Calculated properties

[r2SCAN with HSE06 band edges] Sr₂NO₆H₃ (space group P6̄2m, No. 189), missing strontium atom: transition level above valence band (-1/-2) = 2.39 eV, transition level below conduction band (-1/-2) = 2.36 eV